optPBE-vdW gives rhombohedral RbCrF6 [R-3] a lowest optical phonon at the zone centre (negative if imaginary) of 67.68 cm⁻¹.
r2SCAN+rVV10 gives Sc3SI4Br3 [P3m1] a distance to the next valence band of 0.00 eV.
HSE06 + spin-orbit coupling predicts that n-type conduction in hexagonal Y3CuSiS7 [P6_3] has a highest power factor over relaxation time (300 K) of 6.5 ×10¹⁰ W/(m K² s), a highest power factor over relaxation time (600 K) of 13 ×10¹⁰ W/(m K² s) and a highest power factor over relaxation time (900 K) of 18 ×10¹⁰ W/(m K² s).
PET-OMat-S (machine-learned potential) gives CaYAu2Ga4 [Amm2] a volume of 19.8 Å³ per atom.
r2SCAN+rVV10 predicts that monoclinic BaInTe2 [P2_1/c] has a quadrupole coupling size (In) of 132 MHz and a highest NQR line (In) of 21.4 MHz.
r2SCAN meta-GGA gives tetragonal Pd4Au3Sn [I4/mmm] a plasma frequency of 5.55 eV, a rms Fermi velocity of 7.33 ×10⁵ m/s, a resistivity times mean free path of 12.6 ×10⁻¹⁶ Ω m², a lowest plasma frequency of 5.28 eV, a highest plasma frequency of 6.06 eV and a resistivity times mean free path along best axis of 11.4 ×10⁻¹⁶ Ω m².
HSE06 hybrid DFT gives Cl on O's site next to Cl on O's site in alpha-Al2O3 [R-3c] (remark: shallow levels aren't counted) a highest stable charge of 2 e and a lowest stable charge of 0 e.
r2SCAN meta-GGA gives cubic Co3CuAl4 [Im-3m] a volume of 11.8 Å³ per atom.
r2SCAN+rVV10 with HSE06 band edges predicts that tetragonal FeF2(001) on a B1 MgO(100) substrate, fit 2 has a valence offset (film less substrate) of 1.76 eV and a conduction offset (film less substrate) of -1.22 eV.
r2SCAN meta-GGA gives the (115) orthorhombic Ta2Au surface [Fmmm] a surface energy of 2.29 J/m².
r2SCAN meta-GGA predicts that tetragonal BaCuAl6 [P4/mmm] (remark: metallic, and in good metals electrons carry most of the heat) has an electronic thermal conductivity by Wiedemann Franz at 300 K of 42 W/(m K), a bulk over shear modulus of 1.45, a longitudinal sound speed of 5.88 km/s, a transverse sound speed of 3.53 km/s, a mean sound speed of 3.90 km/s, a Debye temperature of 426 K and a minimum lattice thermal conductivity of 0.97 W/(m K).
Boltzmann equation in the hybrid HSE06, with B's mass set to 69.7 gives B2AsP [I-42d] (temperature: 300, mass of: B, mass: 69.7) a mean lattice thermal conductivity at 300 K by the Boltzmann equation in HSE06, with one element's mass changed of 113.72 W/(m K), a lattice thermal conductivity in its best direction at 300 K by the Boltzmann equation in HSE06, with one element's mass changed of 114.89 W/(m K), a lattice thermal conductivity in its worst direction at 300 K by the Boltzmann equation in HSE06, with one element's mass changed of 113.13 W/(m K), a ratio of the best direction's lattice thermal conductivity to the worst's at 300 K by the Boltzmann equation in HSE06, with one element's mass changed of 1.02, a mean lattice thermal conductivity with one isotope of each element at 300 K by the Boltzmann equation in HSE06, with one element's mass changed of 144.20 W/(m K) and a mean width of the phonons, as a share of their frequency, at 300 K by the Boltzmann equation in HSE06, with one element's mass changed of 0.20 %.
r2SCAN+rVV10 gives P63/mmc Al5C3N(0001) on Pn-3m Cu2O(111) a work of separation of 1.53 J/m², a shortest distance across of 1.86 Å and an interface dipole of -0.656 eV.
HSE06 hybrid DFT gives triclinic CoSc9Al2Ta3Nb9O48 [P1] a theoretical band gap of 3.18 eV.
r2SCAN meta-GGA gives orthorhombic YMg5Cu2 [Immm] a nearest neighbours (Mg–Cu) of 2.66 Å and a nearest neighbours (Y–Cu) of 3.04 Å.
r2SCAN meta-GGA gives monoclinic Hf2V2C3 [C2/m] a field gradient Vzz (Hf) of 13.0 ×10²¹ V/m², a field gradient's asymmetry (Hf) of 0.00, a quadrupole coupling size (Hf) of 1056 MHz, a highest NQR line (Hf) of 226 MHz, a field gradient Vzz (V) of -7.07 ×10²¹ V/m² and a field gradient's asymmetry (V) of 0.40.